| compound | symmetry | method | result |
|---|---|---|---|
| HfTe | I41md, No. 109 | N12-SX | unit cell volume 184.8 Å³; number of formula units Z 4; volume per atom 23.10 Å³ |
| Ruddlesden-Popper Ba2PbO4 | I4/mmm | r2SCAN | unit-cell volume (Z = 2) 248.6 Å³ |